Q: What does rVV10 give for SnSeS4 [P2/m]?
A: The volume of the unit cell is 136.4 Å³ and the number of atoms in the cell is 6.

Task: estimate the r2SCAN+D4 result for Bi2 I1 O4 Y1 [P4/mmm, tetragonal].
Answer: cell volume V 146.2 Å³, number of atoms in the cell 8 and volume per atom 18.28 Å³

Q: What does PET-OMAD-S (machine-learned potential) give for Cu1 In1 S1 Te1 [Cc, monoclinic]?
A: The cell volume is 397.2 Å³ and the number of atoms in the cell is 16.

Q: What does PET-MAD-S 1.6 (machine-learned potential) give for Al1 Cd3 Ga2 Sb3 Te3 [Cm, monoclinic]?
A: The unit cell volume (Z = 2) is 768.7 Å³.

Q: What does GGA-PBE give for As1 Bi1 In1 Sb1 [R3m, rhombohedral]?
A: The unit cell volume (hexagonal axes) is 343.7 Å³ and the number of formula units Z is 3.

Task: estimate the MACE-MPA-0 (machine-learned potential) result for F6 V1 Zr1 [I4/mmm, tetragonal].
Answer: cell volume V (Z = 2) 283.0 Å³ and volume per atom 17.68 Å³

Q: What does r2SCAN+rVV10 give for Se3 Sn5 Te2 [C2/m, monoclinic]?
A: The unit cell volume is 574.1 Å³ and the number of formula units Z is 2.

Q: What does r²SCAN give for Lu2Ir3Si5 [Ibam]?
A: The unit cell volume is 645.2 Å³ and the number of atoms in the cell is 40.

Q: What does GGA-PBEsol give for Ge2Si3C3 [Pm]?
A: The unit cell volume (8 atoms) is 103.7 Å³.

Q: What does r²SCAN give for Co4 Cu3 Ni1 [Immm, orthorhombic]?
A: The unit cell volume is 177.4 Å³, the number of atoms in the cell is 16 and the volume per atom is 11.09 Å³.

Task: estimate the PET-OMAD-S (machine-learned potential) result for CsCl-type IrAl.
Answer: volume of the unit cell (2 atoms) 26.70 Å³

Q: What does vdW-DF-cx give for Ba3 O9 W2 [R-3m, rhombohedral]?
A: The unit-cell volume (hexagonal axes, 42 atoms) is 587.9 Å³ and the volume per atom is 14.00 Å³.

Q: What does r²SCAN give for C7 V8 [P4332, cubic]?
A: The unit cell volume (Z = 4) is 571.8 Å³.

Task: estimate the r²SCAN result for As4 Li3 Lu1 Y2 [R-3m, rhombohedral].
Answer: unit cell volume (hexagonal axes, 30 atoms) 597.3 Å³

Task: estimate the r²SCAN result for C10 Mn1 Ti15 [R3m, rhombohedral].
Answer: unit cell volume (hexagonal axes, 78 atoms) 956.3 Å³ and volume per atom 12.26 Å³

Task: estimate the r²SCAN result for Co7 Mo4 Ta2 [R3m, rhombohedral] (remark: doubtful).
Answer: unit cell volume (hexagonal axes, Z = 3) 513.9 Å³